DFT results

AgCoIrNi (Pmm2), -1% strain applied along the [010] axis; SevenNet-l3i5 (machine-learned potential) (remark: without LO-TO splitting); top optical phonon 268 cm⁻¹
ordered Cd0.2Mg0.8Se0.6Te0.4 (Cm); PBEsol (remark: without LO-TO splitting); top optical phonon 287 cm⁻¹
As4B2GeO13Si (P21); HSE06 (remark: without LO-TO splitting); top optical phonon 1444 cm⁻¹
Fe2SnV (Fm-3m); r²SCAN (remark: without LO-TO splitting); top optical phonon 235 cm⁻¹
RhV (P2/m); PBEsol (remark: without LO-TO splitting); top optical phonon 297 cm⁻¹
AuFO2Sr2 (R-3m); r²SCAN (remark: has imaginary modes; without LO-TO splitting); top optical phonon 599 cm⁻¹
ordered In0.5Al0.5P0.25As0.75 (P-4m2); PBEsol (remark: without LO-TO splitting); top optical phonon 366 cm⁻¹
Ni7Re (Fm-3m); SevenNet-0 (machine-learned potential) (remark: without LO-TO splitting); top optical phonon 279 cm⁻¹